formula & space group & theory & result \\
\hline
C10H28Cl2N2O2S2 & P-1 & r2SCAN+rVV10 & E_above_hull 99 meV per atom; cohesion energy 3.96 eV/atom; theoretical density 1.40 g/cc \\
CsAg2PuBr6 & P-1 & r2SCAN+U & E_above_hull 30 meV per atom; theoretical density 4.71 g/cc \\
C5H4N2O3S2 & P-1 & r2SCAN+rVV10 & E_above_hull 160 meV per atom; cohesion energy 4.92 eV/atom; theoretical density 1.99 g/cc \\
Ra2N2H & C2/c & r²SCAN & E_above_hull 45 meV per atom; cohesion energy 3.47 eV/atom; theoretical density 7.05 g/cc; ΔEf with SOC -0.499 eV/atom \\